DFT results

Calculations on SrYMn2O6 [No. 31] with r²SCAN+U yield an Y 4d electron count per atom (filled states) of 1.1, a barycentre of the filled part of the Y 4d band referenced to the Fermi energy of -3.98 eV, a Mn 3d electron count per atom (filled states) of 4.9, a barycentre of the filled part of the Mn 3d band referenced to the Fermi energy of -4.56 eV, an O 2p electron count per atom (filled states) of 5.0 and a barycentre of the filled part of the O 2p band referenced to the Fermi energy of -3.61 eV.

With r²SCAN, we obtain for CaPtGe2 [Immm] a Pt 5d electron count per atom (filled states) of 9.0, a barycentre of the filled part of the Pt 5d band referenced to the Fermi energy of -4.02 eV, a Ge 4s electron count per atom (filled states) of 1.5, a barycentre of the filled part of the Ge 4s band referenced to the Fermi energy of -8.76 eV, a Ge 4p electron count per atom (filled states) of 3.0 and a barycentre of the filled part of the Ge 4p band referenced to the Fermi energy of -3.30 eV.

With r²SCAN+rVV10, we obtain for Np2AuSb4 [No. 115] a Np 6d electron count per atom (filled states) of 2.5, a Np 5f electron count per atom (filled states) of 4.2, a barycentre of the filled part of the Np 5f band referenced to the Fermi energy of -0.72 eV, an Au 5d electron count per atom (filled states) of 9.6, a barycentre of the filled part of the Au 5d band referenced to the Fermi energy of -5.13 eV and a Sb 5s electron count per atom (filled states) of 1.6.

With r²SCAN+rVV10, we obtain for SbTe2 [Cmce] a Sb 5s electron count per atom (filled states) of 1.9, a barycentre of the filled part of the Sb 5s band referenced to the Fermi energy of -9.11 eV, a Sb 5p electron count per atom (filled states) of 2.8, a Te 5s electron count per atom (filled states) of 1.9, a barycentre of the filled part of the Te 5s band referenced to the Fermi energy of -11.06 eV and a Te 5p electron count per atom (filled states) of 4.2.

With r²SCAN+rVV10, we obtain for CuAs10 [No. 2] a Cu 3d electron count per atom (filled states) of 9.7, a DOS-weighted average of E − E_VBM over occupied Cu 3d states of -2.71 eV, an As 4s electron count per atom (filled states) of 1.7, a DOS-weighted average of E − E_VBM over occupied As 4s states of -10.92 eV, an As 4p electron count per atom (filled states) of 3.3 and a DOS-weighted average of E − E_VBM over occupied As 4p states of -3.66 eV.

Calculations on K2Pt(SH)6 [P-3] with r²SCAN+rVV10 yield a K 3p electron count per atom (filled states) of 6.0, a DOS-weighted average of E − E_VBM over occupied K 3p states of -12.86 eV, a Pt 5d electron count per atom (filled states) of 8.2, a DOS-weighted average of E − E_VBM over occupied Pt 5d states of -3.51 eV, a H 1s electron count per atom (filled states) of 0.5 and a DOS-weighted average of E − E_VBM over occupied H 1s states of -4.71 eV.

With r²SCAN+rVV10, we obtain for C8H6BrN [P-1] a Br 4p electron count per atom (filled states) of 5.0 and a DOS-weighted average of E − E_VBM over occupied Br 4p states of -1.95 eV.

With r²SCAN, we obtain for La3In2Ga2 [No. 12] a La 5d electron count per atom (filled states) of 2.0, a barycentre of the filled part of the La 5d band referenced to the Fermi energy of -1.55 eV, a La 4f electron count per atom (filled states) of 0.1, a barycentre of the filled part of the La 4f band referenced to the Fermi energy of -1.18 eV, an In 5s electron count per atom (filled states) of 1.1 and a barycentre of the filled part of the In 5s band referenced to the Fermi energy of -5.34 eV.

With r²SCAN, we obtain for LaMg7Ni5 [No. 44] a La 5d electron count per atom (filled states) of 3.1, a barycentre of the filled part of the La 5d band referenced to the Fermi energy of -2.02 eV, a La 4f electron count per atom (filled states) of 0.2, a barycentre of the filled part of the La 4f band referenced to the Fermi energy of -1.49 eV, a Ni 3d electron count per atom (filled states) of 9.0 and a barycentre of the filled part of the Ni 3d band referenced to the Fermi energy of -1.53 eV.

Calculations on BaPdPt2Si2 [P-3m1] with r²SCAN yield a Ba 5p electron count per atom (filled states) of 6.0, a barycentre of the filled part of the Ba 5p band referenced to the Fermi energy of -13.57 eV, a Pd 4d electron count per atom (filled states) of 9.3, a barycentre of the filled part of the Pd 4d band referenced to the Fermi energy of -3.45 eV, a Pt 5d electron count per atom (filled states) of 9.0 and a barycentre of the filled part of the Pt 5d band referenced to the Fermi energy of -4.05 eV.

With r²SCAN, we obtain for Zn2Sn2AsP3 [No. 5] a Zn 3d electron count per atom (filled states) of 10, a DOS-weighted average of E − E_VBM over occupied Zn 3d states of -6.92 eV, a Sn 5s electron count per atom (filled states) of 1.3, a DOS-weighted average of E − E_VBM over occupied Sn 5s states of -8.33 eV, a Sn 5p electron count per atom (filled states) of 2.2 and an As 4s electron count per atom (filled states) of 1.7.

Calculations on MoFe3 [No. 123] with r²SCAN yield a Mo 4d electron count per atom (filled states) of 5.4, a barycentre of the filled part of the Mo 4d band referenced to the Fermi energy of -2.60 eV, a Fe 3d electron count per atom (filled states) of 6.7 and a barycentre of the filled part of the Fe 3d band referenced to the Fermi energy of -2.48 eV.

With r²SCAN+U, we obtain for Cr2Ti5O13 [No. 2] a Cr 3d electron count per atom (filled states) of 4.1, a DOS-weighted average of E − E_VBM over occupied Cr 3d states of -2.52 eV, a Ti 3d electron count per atom (filled states) of 1.8, a DOS-weighted average of E − E_VBM over occupied Ti 3d states of -4.46 eV, an O 2p electron count per atom (filled states) of 4.9 and a DOS-weighted average of E − E_VBM over occupied O 2p states of -3.69 eV.

With r²SCAN, we obtain for La2ScPt4Ge3 [No. 115] a La 5d electron count per atom (filled states) of 2.1, a barycentre of the filled part of the La 5d band referenced to the Fermi energy of -2.70 eV, a La 4f electron count per atom (filled states) of 0.2, a barycentre of the filled part of the La 4f band referenced to the Fermi energy of -2.19 eV, a Sc 3d electron count per atom (filled states) of 1.8 and a barycentre of the filled part of the Sc 3d band referenced to the Fermi energy of -2.66 eV.

With r²SCAN, we obtain for BaZnF4 [Pnma] a Ba 5p electron count per atom (filled states) of 6.0, a DOS-weighted average of E − E_VBM over occupied Ba 5p states of -9.52 eV, a Zn 3d electron count per atom (filled states) of 10, a DOS-weighted average of E − E_VBM over occupied Zn 3d states of -3.09 eV, a F 2p electron count per atom (filled states) of 5.8 and a DOS-weighted average of E − E_VBM over occupied F 2p states of -2.42 eV.

Calculations on Fe11Ge5 [P4/mmm] with r²SCAN yield a Fe 3d electron count per atom (filled states) of 6.8, a barycentre of the filled part of the Fe 3d band referenced to the Fermi energy of -2.86 eV, a Ge 4s electron count per atom (filled states) of 1.5, a barycentre of the filled part of the Ge 4s band referenced to the Fermi energy of -9.78 eV, a Ge 4p electron count per atom (filled states) of 3.2 and a barycentre of the filled part of the Ge 4p band referenced to the Fermi energy of -4.70 eV.

With r²SCAN, we obtain for Ti2Ni2IrCuAl2 [No. 115] a Cu 3d electron count per atom (filled states) of 9.7, a barycentre of the filled part of the Cu 3d band referenced to the Fermi energy of -3.94 eV, an Al 3p electron count per atom (filled states) of 2.7 and a barycentre of the filled part of the Al 3p band referenced to the Fermi energy of -3.85 eV.

Calculations on In4As3Te [No. 121] with r²SCAN+rVV10 yield an In 5s electron count per atom (filled states) of 1.2, a barycentre of the filled part of the In 5s band referenced to the Fermi energy of -6.87 eV, an In 5p electron count per atom (filled states) of 1.6, an As 4s electron count per atom (filled states) of 1.6, a barycentre of the filled part of the As 4s band referenced to the Fermi energy of -11.93 eV and an As 4p electron count per atom (filled states) of 3.7.

Calculations on Ir4Zn5 [No. 139] with r²SCAN yield an Ir 5d electron count per atom (filled states) of 8.3, a barycentre of the filled part of the Ir 5d band referenced to the Fermi energy of -2.95 eV, a Zn 3d electron count per atom (filled states) of 10 and a barycentre of the filled part of the Zn 3d band referenced to the Fermi energy of -7.52 eV.

Calculations on Y3Pd7As4 [No. 12] with r²SCAN yield an As 4p electron count per atom (filled states) of 3.7 and a barycentre of the filled part of the As 4p band referenced to the Fermi energy of -3.94 eV.

With r²SCAN, we obtain for LaScPd2Sn2 [P-3m1] a La 5d electron count per atom (filled states) of 2.0, a barycentre of the filled part of the La 5d band referenced to the Fermi energy of -2.00 eV, a La 4f electron count per atom (filled states) of 0.1, a barycentre of the filled part of the La 4f band referenced to the Fermi energy of -1.37 eV, a Sc 3d electron count per atom (filled states) of 1.7 and a barycentre of the filled part of the Sc 3d band referenced to the Fermi energy of -2.05 eV.

Calculations on CaLa2YIr [No. 123] with r²SCAN yield a La 5d electron count per atom (filled states) of 2.3, a barycentre of the filled part of the La 5d band referenced to the Fermi energy of -1.80 eV, a La 4f electron count per atom (filled states) of 0.2, a barycentre of the filled part of the La 4f band referenced to the Fermi energy of -2.02 eV, an Y 4d electron count per atom (filled states) of 1.8 and a barycentre of the filled part of the Y 4d band referenced to the Fermi energy of -1.68 eV.

With r²SCAN+rVV10, we obtain for Sr2GaAsTe5 [No. 36] an As 4p electron count per atom (filled states) of 2.9, a DOS-weighted average of E − E_VBM over occupied As 4p states of -3.83 eV, a Te 5s electron count per atom (filled states) of 1.8, a DOS-weighted average of E − E_VBM over occupied Te 5s states of -10.61 eV, a Te 5p electron count per atom (filled states) of 4.7 and a DOS-weighted average of E − E_VBM over occupied Te 5p states of -2.06 eV.

With r²SCAN+rVV10, we obtain for monoclinic dimethylarsinic acid (C2H7AsO2) a C 2p electron count per atom (filled states) of 3.5, a DOS-weighted average of E − E_VBM over occupied C 2p states of -3.85 eV, a H 1s electron count per atom (filled states) of 0.6, a DOS-weighted average of E − E_VBM over occupied H 1s states of -5.06 eV, an As 4s electron count per atom (filled states) of 0.8 and a DOS-weighted average of E − E_VBM over occupied As 4s states of -9.26 eV.

Calculations on kotoite-type Cd3(BO3)2 with r²SCAN yield a Cd 4d electron count per atom (filled states) of 9.9, a DOS-weighted average of E − E_VBM over occupied Cd 4d states of -6.72 eV, a B 2p electron count per atom (filled states) of 1.0, a DOS-weighted average of E − E_VBM over occupied B 2p states of -4.89 eV, an O 2p electron count per atom (filled states) of 5.1 and a DOS-weighted average of E − E_VBM over occupied O 2p states of -3.25 eV.

Calculations on K4CePu3S8 [R-3m] with r²SCAN+rVV10 yield a K 3p electron count per atom (filled states) of 6.0, a DOS-weighted average of E − E_VBM over occupied K 3p states of -14.53 eV, a Ce 5d electron count per atom (filled states) of 1.7, a Ce 4f electron count per atom (filled states) of 1.2, a DOS-weighted average of E − E_VBM over occupied Ce 4f states of -0.31 eV and a Pu 6d electron count per atom (filled states) of 2.0.

With r²SCAN+rVV10, we obtain for Rb3CeP2S8 [No. 4] a S 3p electron count per atom (filled states) of 4.7 and a DOS-weighted average of E − E_VBM over occupied S 3p states of -3.17 eV.

Calculations on C10H3Cl6NO [No. 4] with r²SCAN+rVV10 yield a N 2p electron count per atom (filled states) of 3.1, a DOS-weighted average of E − E_VBM over occupied N 2p states of -6.43 eV, a Cl 3p electron count per atom (filled states) of 5.0 and a DOS-weighted average of E − E_VBM over occupied Cl 3p states of -3.87 eV.

Calculations on C17H14N4S [P21] with r²SCAN+rVV10 yield a C 2p electron count per atom (filled states) of 2.7, a DOS-weighted average of E − E_VBM over occupied C 2p states of -5.26 eV, a H 1s electron count per atom (filled states) of 0.7, a DOS-weighted average of E − E_VBM over occupied H 1s states of -6.46 eV, a N 2p electron count per atom (filled states) of 3.5 and a DOS-weighted average of E − E_VBM over occupied N 2p states of -5.46 eV.

Calculations on CoRh2Te2 [Ibam] with r²SCAN yield a Co 3d electron count per atom (filled states) of 7.9, a barycentre of the filled part of the Co 3d band referenced to the Fermi energy of -1.92 eV, a Rh 4d electron count per atom (filled states) of 8.4, a barycentre of the filled part of the Rh 4d band referenced to the Fermi energy of -2.43 eV, a Te 5s electron count per atom (filled states) of 1.7 and a barycentre of the filled part of the Te 5s band referenced to the Fermi energy of -12.61 eV.

With r²SCAN+U, we obtain for V5O4(BO3)2 [No. 18] a V 3d electron count per atom (filled states) of 3.2, a DOS-weighted average of E − E_VBM over occupied V 3d states of -2.62 eV, a B 2p electron count per atom (filled states) of 1.0, a DOS-weighted average of E − E_VBM over occupied B 2p states of -7.91 eV, an O 2p electron count per atom (filled states) of 5.0 and a DOS-weighted average of E − E_VBM over occupied O 2p states of -5.56 eV.

With r²SCAN, we obtain for K3NaMo2O8 [No. 164] a K 3p electron count per atom (filled states) of 6.0, a DOS-weighted average of E − E_VBM over occupied K 3p states of -11.04 eV, a Mo 4d electron count per atom (filled states) of 3.5, a DOS-weighted average of E − E_VBM over occupied Mo 4d states of -3.07 eV, an O 2p electron count per atom (filled states) of 4.9 and a DOS-weighted average of E − E_VBM over occupied O 2p states of -1.34 eV.